Sc2GaAlN4 (P3m1)
functional: PBEsol on HSE06 bands + SOC
directionally averaged electron mobility at 300 K: 489.7 cm²/(V s)
basal-plane electron mobility at 300 K: 623.7 cm²/(V s)
c-axis electron mobility at 300 K: 221.8 cm²/(V s)

B3N2P (I-4m2), -0.8% uniaxial strain along [110]
functional: PBEsol on HSE06 bands + SOC
directionally averaged electron mobility at 300 K: 508.4 cm²/(V s)
electron mobility along the stress direction at 300 K: 206.8 cm²/(V s)
average μ_e perpendicular to the stress direction at T = 300 K: 659.3 cm²/(V s)
Tr(μ_h)/3 at T = 300 K: 149.4 cm²/(V s)
average μ_h normal to the stress axis at 300 K: 131.6 cm²/(V s)